{"formula": "BaSrAg2Te2F2", "sg": "P4mm", "case": "Ag vacancy", "xc": "HSE06", "E(0/−1) - E_VBM [eV]": 0.07, "E_CBM - E(0/−1) [eV]": 2.22}
{"formula": "orthorhombic ordered Sr0.25Ca0.75Te", "sg": "Cmmm, orthorhombic", "case": "tellurium-site fluorine (FTe), site 4h at 0.26 0 0.5", "xc": "HSE06", "E(+1/0) - E_VBM [eV]": 2.27, "E_CBM - E(+1/0) [eV]": 0.04}
{"formula": "zinc-blende CdTe", "case": "tellurium vacancy defect (VTe)", "xc": "r2SCAN+rVV10 with HSE06 band edges", "remark": "further charges may be stable", "E(+2/0) - E_VBM [eV]": 0.79, "E_CBM - E(+2/0) [eV]": 0.78}
{"formula": "Sr3ZnPtO6", "sg": "R-3c", "case": "N on O's site", "xc": "r2SCAN with HSE06 band edges", "E(0/−1) - E_VBM [eV]": 1.85, "E_CBM - E(0/−1) [eV]": 2.54}
{"formula": "monoclinic HfO2", "sg": "P2_1/c, monoclinic", "case": "vacancy–magnesium complex (VO–MgHf)", "xc": "r2SCAN", "E(0/−1) - E_VBM [eV]": 3.63, "E(−1/−2) - E_VBM [eV]": 4.23}
{"formula": "beta-Si3N4", "sg": "P6_3/m, hexagonal", "case": "vacancy–silicon complex (VN–SiN)", "xc": "r2SCAN", "E(+3/+2) - E_VBM [eV]": -0.37, "E(+2/+1) - E_VBM [eV]": 0.96, "E(+1/0) - E_VBM [eV]": 1.30, "E(0/−2) - E_VBM [eV]": 2.97, "E(−2/−3) - E_VBM [eV]": 4.74}
{"formula": "tetragonal Cs3ZnH5", "sg": "I4/mcm, tetragonal", "case": "zinc-site gadolinium (GdZn)", "xc": "HSE06", "remark": "4f levels left out", "E(+1/0) - E_VBM [eV]": 2.04, "E_CBM - E(+1/0) [eV]": 1.67, "E(0/−1) - E_VBM [eV]": 3.24, "E_CBM - E(0/−1) [eV]": 0.47}
{"formula": "tetragonal ordered MgSe0.2S0.8", "sg": "I4/mmm, tetragonal", "case": "sulfur-site fluorine (FS), site 4e at 0 0 0.1", "xc": "r2SCAN with HSE06 band edges", "E(+1/0) - E_VBM [eV]": 3.42, "E_CBM - E(+1/0) [eV]": 0.10}
{"formula": "Rb2PtCl6", "sg": "Fm-3m", "case": "Pt vacancy", "xc": "HSE06", "E(+2/+1) - E_VBM [eV]": 0.62, "E_CBM - E(+2/+1) [eV]": 2.54, "E(+1/0) - E_VBM [eV]": 1.23, "E_CBM - E(+1/0) [eV]": 1.92, "E(0/−1) - E_VBM [eV]": 2.26, "E_CBM - E(0/−1) [eV]": 0.90}
{"formula": "tetragonal ordered ZnSe0.2S0.8", "sg": "I-4m2, tetragonal", "case": "selenium vacancy defect (VSe)", "xc": "r2SCAN with HSE06 band edges", "E(+2/0) - E_VBM [eV]": 1.45, "E_CBM - E(+2/0) [eV]": 1.59, "E(0/−1) - E_VBM [eV]": 2.44, "E_CBM - E(0/−1) [eV]": 0.60, "E(−1/−2) - E_VBM [eV]": 2.54, "E_CBM - E(−1/−2) [eV]": 0.50}
{"formula": "monoclinic AgCdAlTe3", "sg": "Cm, monoclinic", "case": "cadmium on the silver site (CdAg)", "xc": "HSE06", "E(+1/0) - E_VBM [eV]": 1.30, "E_CBM - E(+1/0) [eV]": 0.02}
{"formula": "monoclinic Cu2HgSnSe3S", "sg": "Cm, monoclinic", "case": "copper-site magnesium (MgCu)", "xc": "r2SCAN with HSE06 band edges", "E(+1/0) - E_VBM [eV]": 0.40, "E_CBM - E(+1/0) [eV]": 0.01}
{"formula": "NZP-type BaZr4(PO4)6", "case": "zirconium on the barium site (ZrBa)", "xc": "DD-RSH-CAM", "E(+2/+1) - E_VBM [eV]": 4.57, "E_CBM - E(+2/+1) [eV]": 4.47, "E(+1/0) - E_VBM [eV]": 5.87, "E_CBM - E(+1/0) [eV]": 3.17}
{"formula": "cubic Na8GeAs4", "sg": "Fd-3m, cubic", "case": "germanium-site aluminum (AlGe)", "xc": "r2SCAN with HSE06 band edges", "remark": "further charges may be stable", "E(0/−1) - E_VBM [eV]": 0.66, "E_CBM - E(0/−1) [eV]": 0.05}
{"formula": "monoclinic Sr3B6O11F2", "sg": "P2_1, monoclinic", "case": "oxygen self-interstitial (O(i))", "xc": "HSE06", "E(+1/0) - E_VBM [eV]": 1.20, "E_CBM - E(+1/0) [eV]": 6.04, "E(0/−1) - E_VBM [eV]": 2.36, "E_CBM - E(0/−1) [eV]": 4.88, "E(−1/−2) - E_VBM [eV]": 2.72, "E_CBM - E(−1/−2) [eV]": 4.53}
{"formula": "BaMg5As4", "sg": "P-3m1", "case": "Li on Mg's site, site 1b at 0 0 0.5", "xc": "r2SCAN with HSE06 band edges", "E(0/−1) - E_VBM [eV]": 0.01, "E_CBM - E(0/−1) [eV]": 1.37}
{"formula": "trigonal CaZn2As2", "sg": "P-3m1, trigonal", "case": "zinc-site lithium (LiZn)", "xc": "HSE06", "E(0/−1) - E_VBM [eV]": 0.01, "E_CBM - E(0/−1) [eV]": 1.27}
{"formula": "monoclinic Ca3Al2N4", "sg": "C2/c, monoclinic", "case": "aluminum on the nitrogen site (AlN), site 8f at 0.12 0.32 0.02", "xc": "r2SCAN with HSE06 band edges", "E(+1/0) - E_VBM [eV]": 1.78, "E_CBM - E(+1/0) [eV]": 1.97, "E(0/−1) - E_VBM [eV]": 2.50, "E_CBM - E(0/−1) [eV]": 1.25, "E(−1/−2) - E_VBM [eV]": 3.17, "E_CBM - E(−1/−2) [eV]": 0.58}
{"formula": "orthorhombic ordered In0.5Al0.5N", "sg": "Pmc2_1, orthorhombic", "case": "indium vacancy defect (VIn)", "xc": "r2SCAN with HSE06 band edges", "E(0/−1) - E_VBM [eV]": 1.44, "E_CBM - E(0/−1) [eV]": 1.06, "E(−1/−2) - E_VBM [eV]": 1.90, "E_CBM - E(−1/−2) [eV]": 0.61}
{"formula": "LaYZn2As2O2", "sg": "P4mm", "case": "Li on Zn's site", "xc": "r2SCAN with HSE06 band edges", "E(0/−1) - E_VBM [eV]": 0.01, "E_CBM - E(0/−1) [eV]": 1.56}
{"formula": "orthorhombic Si2N2O", "sg": "Cmc2_1, orthorhombic", "case": "carbon–aluminum complex (CN–AlSi)", "xc": "PBE0", "E(0/−1) - E_VBM [eV]": 1.62, "E(−1/−2) - E_VBM [eV]": 4.22}
{"formula": "monoclinic Sn2TeSe6", "sg": "C2/m, monoclinic", "case": "tin-site aluminum (AlSn)", "xc": "r2SCAN+rVV10 with HSE06 band edges", "E(0/−1) - E_VBM [eV]": 0.01, "E_CBM - E(0/−1) [eV]": 0.58}
{"formula": "monoclinic Y(CN2)F", "sg": "P2_1/m, monoclinic", "case": "yttrium-site magnesium (MgY)", "xc": "r2SCAN with HSE06 band edges", "remark": "further charges may be stable", "E(0/−1) - E_VBM [eV]": 0.87, "E_CBM - E(0/−1) [eV]": 3.69}
{"formula": "chalcopyrite BeGeN2", "case": "beryllium-site lithium (LiBe)", "xc": "r2SCAN with HSE06 band edges", "remark": "further charges may be stable", "E(0/−1) - E_VBM [eV]": 0.81, "E_CBM - E(0/−1) [eV]": 3.65}